Calculated properties

Within HSE06, the Cr_In defect in amorphous In0.1429Ga0.1429Zn0.1429O0.5714 (mean across sites) (remark: this method missed its lab check; a learned potential made the glass; only 3 of 6 sites gave a value; often inside a band) is found to have an Ec − E_vert(+2→+3) of 3.29 eV.